Simulation summary

formula  symmetry  method  remark  result
Fe2ZnS4  I-42m  r2SCAN meta-GGA  -  conventional cell volume (Z = 2) 285.9 Å³; volume per atom 20.42 Å³
Au2SrBaP2  I-4m2  GGA-PBEsol  doubtful: it relaxed to a cell whose proportions differ from the given one's by over 8%  cell volume (12 atoms) 283.7 Å³
Pd14CuAs  Amm2  r2SCAN meta-GGA  -  volume of the unit cell (32 atoms) 473.9 Å³
BiCa2I  R-3m  r2SCAN meta-GGA  -  conventional cell volume (hexagonal axes, Z = 3) 431.4 Å³
RbKO8I2  R-3m  MACE-MPA-0 (machine-learned potential)  -  cell volume (hexagonal axes, 36 atoms) 859.6 Å³; volume per atom 23.88 Å³
PtBa8As2  C2/m  r2SCAN meta-GGA  -  conventional cell volume (22 atoms) 1070 Å³; volume per atom 48.63 Å³
Ca3Ni  Cmcm  r2SCAN+rVV10  -  unit cell volume (Z = 4) 481.0 Å³
In3SrBa2Si3H3  R3  MS1  -  conventional cell volume (hexagonal axes, 36 atoms) 830.5 Å³
Ca8Ir  Fm-3m  GGA-PBEsol  -  unit-cell volume 1343 Å³; number of atoms in the cell 36
ScCuSe2  Pnma  r2SCAN+rVV10  -  volume of the unit cell 327.7 Å³; number of atoms in the cell 16
Ti3Cu4SiGe  P-6  r2SCAN meta-GGA  -  conventional cell volume 124.0 Å³; number of atoms in the cell 9
RuNi  P4/mmm  HSE06 hybrid DFT  -  conventional cell volume 23.75 Å³; number of formula units Z 1; volume per atom 11.87 Å³
CdIn2Se4 (cadmium indium selenide)  I4/m  PET-OMAD-S (machine-learned potential)  -  unit-cell volume 392.7 Å³; number of atoms in the cell 14; volume per atom 28.05 Å³
cubic BaF2  Fm-3m  revPBE+D3  -  volume of the unit cell (Z = 4) 244.7 Å³
Ga2Al4FeSc2  I4/mmm  DFT-LDA  -  volume of the unit cell (18 atoms) 293.6 Å³
In3GaAs3Bi  P4/mmm  r2SCAN meta-GGA  -  volume of the conventional unit cell 195.0 Å³; number of atoms in the cell 8
LaRu2BiO6  R32  CHGNet 0.3.0 (machine-learned potential)  -  unit cell volume (hexagonal axes, 30 atoms) 379.5 Å³
GeSi2O6  C2  SevenNet-l3i5 (machine-learned potential)  -  volume of the conventional unit cell 245.7 Å³; number of formula units Z 2; volume per atom 13.65 Å³
AgCoAs  Pm  r2SCAN+rVV10  -  cell volume V 1139 Å³; number of atoms in the cell 78
RhPt3  I4/mmm  r2SCAN meta-GGA  -  cell volume V 120.7 Å³; number of atoms in the cell 8
Cu3Ir4  I4/mmm  MACE-MPA-0 (machine-learned potential)  -  unit cell volume (Z = 2) 189.2 Å³
TaGe2Sb  R3m  GGA-PBEsol  -  volume of the unit cell (hexagonal axes) 242.1 Å³; number of formula units Z 3
WSiC2  Pm  r2SCAN meta-GGA  -  unit-cell volume 232.3 Å³; number of atoms in the cell 20
GeH2I2  Fmm2  r2SCAN+rVV10  -  unit cell volume 528.8 Å³; number of atoms in the cell 20; volume per atom 26.44 Å³
HgNi4Hf  F-43m  r2SCAN meta-GGA  -  unit-cell volume 316.4 Å³; number of formula units Z 4
CuGeSbTe  R3m  r2SCAN+rVV10  -  conventional cell volume (hexagonal axes) 321.4 Å³; number of atoms in the cell 12; volume per atom 26.78 Å³
WNbSe5  P21/m  r2SCAN+rVV10  -  unit cell volume 308.1 Å³; number of formula units Z 2
AlB2-type yttrium diboride  P6/mmm  r2SCAN meta-GGA  -  cell volume V 36.36 Å³; number of atoms in the cell 3
ilmenite-type manganese titanate  -  SCAN  -  cell volume V (hexagonal axes, 30 atoms) 320.1 Å³
BiAg3Ca4  R-3m  HISS  -  conventional cell volume (hexagonal axes, 24 atoms) 667.1 Å³
CuPtNi2  P4/mmm  r2SCAN meta-GGA  -  unit-cell volume (Z = 1) 48.32 Å³; volume per atom 12.08 Å³
CaYPt2Cd  C2  HSE06 hybrid DFT  -  unit cell volume (Z = 2) 220.4 Å³; volume per atom 22.04 Å³